{"formula": "BaIrZr", "sg": "P4/nmm", "case": "(100) slab, 11.7 Å film", "xc": "DFT-r2SCAN", "⟨dNN⟩ [Å]": 2.836, "geometric slab thickness excluding atomic radii [Å]": 9.689, "minimum nearest-neighbour distance [Å]": 2.513}
{"formula": "Ag2NaS4U", "sg": "I-4m2", "xc": "DFT-r2SCAN", "silver 4d density of states at the Fermi energy per eV per silver atom": 0.021, "uranium 6d density of states at the Fermi energy per eV per uranium atom": 0.011, "uranium 5f density of states at the Fermi energy per eV per uranium atom": 0.44, "sulfur 3p density of states at the Fermi energy per eV per sulfur atom": 0.027}
{"formula": "LiPdRhSi", "sg": "F-43m", "xc": "DFT-r2SCAN", "shortest Li–Pd distance [Å]": 2.52, "shortest Li–Rh distance [Å]": 2.52, "shortest Rh–Si distance [Å]": 2.52}
{"formula": "O12P3V2", "sg": "P2_1/c", "xc": "r²SCAN+U", "electron band mass [m₀]": 15.00}
{"formula": "Ga4AlSb5", "sg": "R3m", "case": "neutral Al vacancy, Al-rich", "xc": "r²SCAN+rVV10", "unrelaxed formation energy E_f [eV]": 3.13}
{"formula": "O2Zr", "sg": "C2/m", "xc": "r²SCAN shifted to the HSE06 gap", "direct absorption onset at α = 1 μm⁻¹ [eV]": 6.11, "calculated offset of the absorption onset above the band gap [eV]": 0.44, "direct absorption onset at α = 10 μm⁻¹ [eV]": 6.30, "direct-transition absorption coefficient α(589 nm) [per μm]": 0.00, "ideal solar conversion efficiency of a 0.5 micron thick PV cell without phonon-assisted absorption [%]": 0.0}
{"formula": "LiSmCu2P2", "sg": "P-3m1", "xc": "r²SCAN+SOC", "remark": "The undoped crystal's own electrons and holes change the coefficient by 10 μV/K or more up to 10²¹ per cm³ at 300 K, up to 10²¹ at 600 K and up to 10²¹ at 900 K, and the second set's often at heavier doping and lower temperature too. Those values, of which some even have their sign reversed, hang on the overlap, and on giving electrons and holes the same relaxation time. r2SCAN can close a real gap. In the DFT code and without spin-orbit coupling, HSE06 gives these bands no gap", "intrinsic electrical conductivity in the a direction divided by the relaxation time at 300 K [×10¹⁸ per Ω m s]": 75, "intrinsic electrical conductivity in the a direction divided by the relaxation time at 600 K [×10¹⁸ per Ω m s]": 77, "intrinsic electrical conductivity in the a direction divided by the relaxation time at 900 K [×10¹⁸ per Ω m s]": 82, "c-axis electrical conductivity per relaxation time σ/τ of the undoped material at 300 K [×10¹⁸ per Ω m s]": 100, "c-axis electrical conductivity per relaxation time σ/τ of the undoped material at 600 K [×10¹⁸ per Ω m s]": 110, "c-axis electrical conductivity per relaxation time σ/τ of the undoped material at 900 K [×10¹⁸ per Ω m s]": 110}
{"formula": "AlMgPt2", "sg": "I4/mmm", "xc": "DFT-HSE06", "calculated VBM–CBM gap [eV]": 0.00}
{"formula": "BaAgIn2Sn", "sg": "I4mm", "xc": "DFT-r2SCAN", "spectral width of the hyperbolic regime [eV]": 0.41, "interband ε2 averaged over 800–2500 nm": 23}
{"formula": "ZrIrGe2", "sg": "Immm", "xc": "DFT-r2SCAN", "g(EF) [per eV per atom]": 0.32}
{"formula": "AlPt2V", "sg": "P4/mmm", "xc": "DFT-r2SCAN", "unscreened Drude ħω_p [eV]": 3.68, "minimum Drude plasma frequency over polarization directions [eV]": 2.91, "lowest bulk plasmon energy [eV]": 12.66, "solar absorptance of an opaque sample [%]": 44, "fraction of daylight transmitted by a 10-nm-thick film [%]": 17, "spectral width of the hyperbolic regime [eV]": 0.00}
{"formula": "CoRu5Ta6", "sg": "C2/m", "xc": "DFT-r2SCAN", "ρλ along the worst axis [×10⁻¹⁶ Ω m²]": 30.8}